Ti2Se3 in R-3c by r²SCAN => calculated energy gap for the semiconducting spin direction 0.92 eV